PbHfNSb (P3m1) | PBEsol | unit cell volume 93.22 Å³ | number of atoms in the cell 4 | volume per atom 23.30 Å³
Na₂NiFeF₇ (Imma) | r2SCAN+U | unit cell volume 550.9 Å³ | number of atoms in the cell 44
Sn₂Te₂SeS (Pm) | AM05 | unit cell volume 177.9 Å³ | number of formula units Z 1
L11 PtCu (R-3m) | EAM (force field) | unit cell volume (hexagonal axes, Z = 3) 76.86 Å³
SbGaN₂ (P3m1) | PET-MAD-S 1.6 (machine-learned potential) | unit cell volume 65.87 Å³ | number of atoms in the cell 4
Li₅ZnCu (C2) | PBEsol | unit cell volume (Z = 2) 207.9 Å³
La₂₃MoO₂₆(O₂)₁₁ (Pm) | r2SCAN | unit cell volume (Z = 1) 1108 Å³
tetragonal Pt₂Si | rev-vdW-DF2 | unit cell volume (6 atoms) 93.78 Å³
Na4TeO5 (P-1) | r2SCAN+rVV10 | unit cell volume (20 atoms) 238.8 Å³
Sr₂BiNbO₆ (Pmm2) | PBEsol | unit cell volume (Z = 1) 166.4 Å³
TiV2B2C (Pmmn) | r2SCAN | unit cell volume (12 atoms) 113.5 Å³
AcBr₃ (R-3) | r2SCAN+D4 | unit cell volume (hexagonal axes) 1040 Å³ | number of atoms in the cell 24
Mg₄TiSnO₈ (P2/m) | r2SCAN | unit cell volume 148.8 Å³ | number of atoms in the cell 14
MoSe₄ (P1) | r2SCAN+rVV10 | unit cell volume (60 atoms) 1423 Å³ | volume per atom 23.72 Å³
Sr4ZrSn3O12 (P4/m) | PBE | unit cell volume 276.4 Å³ | number of atoms in the cell 20 | volume per atom 13.82 Å³
NbN (P63mc) | r2SCAN | unit cell volume 52.51 Å³ | number of formula units Z 2